Simulation summary

Mg12Ag2Ga5 in C2/m, No. 12
functional: DFT-r2SCAN
Fermi-level DOS projected onto Ag 4d orbitals (per eV per Ag atom): 0.042
Fermi-level DOS projected onto Ga 4s orbitals (per eV per Ga atom): 0.082
Fermi-level DOS projected onto Ga 4p orbitals (per eV per Ga atom): 0.46

Hf7P4 in C2/m, No. 12
functional: DFT-r2SCAN
Fermi-level DOS projected onto Hf 5d orbitals (per eV per Hf atom): 0.59
Fermi-level DOS projected onto P 3p orbitals (per eV per P atom): 0.064

Cr2AlSi3 in P4mm, No. 99
functional: DFT-r2SCAN
Fermi-level DOS projected onto Cr 3d orbitals (per eV per Cr atom): 0.68
Fermi-level DOS projected onto Al 3p orbitals (per eV per Al atom): 0.071
Fermi-level DOS projected onto Si 3p orbitals (per eV per Si atom): 0.053

Sc2RuZn in Fm-3m
functional: DFT-r2SCAN
Fermi-level DOS projected onto Sc 3d orbitals (per eV per Sc atom): 0.56
Fermi-level DOS projected onto Ru 4d orbitals (per eV per Ru atom): 0.23
Fermi-level DOS projected onto Zn 3d orbitals (per eV per Zn atom): 0.015

Rh2ZnB in R3m
functional: DFT-r2SCAN
Fermi-level DOS projected onto Rh 4d orbitals (per eV per Rh atom): 0.68
Fermi-level DOS projected onto Zn 3d orbitals (per eV per Zn atom): 0.009
Fermi-level DOS projected onto B 2p orbitals (per eV per B atom): 0.15

RbFeCrS3 in P2_1/m, No. 11
functional: DFT-r2SCAN
Fermi-level DOS projected onto Fe 3d orbitals (per eV per Fe atom): 0.53
Fermi-level DOS projected onto Cr 3d orbitals (per eV per Cr atom): 0.042
Fermi-level DOS projected onto S 3p orbitals (per eV per S atom): 0.044

MnRhTiSe4 in Cm, No. 8
functional: DFT-r2SCAN
Fermi-level DOS projected onto Mn 3d orbitals (per eV per Mn atom): 0.20
Fermi-level DOS projected onto Rh 4d orbitals (per eV per Rh atom): 0.60
Fermi-level DOS projected onto Ti 3d orbitals (per eV per Ti atom): 0.60
Fermi-level DOS projected onto Se 4p orbitals (per eV per Se atom): 0.14

ordered ZnGa0.5Al2.5 in Cmcm, No. 63
functional: DFT-r2SCAN
Fermi-level DOS projected onto Zn 3d orbitals (per eV per Zn atom): 0.012
Fermi-level DOS projected onto Ga 4s orbitals (per eV per Ga atom): 0.080
Fermi-level DOS projected onto Ga 4p orbitals (per eV per Ga atom): 0.30
Fermi-level DOS projected onto Al 3p orbitals (per eV per Al atom): 0.25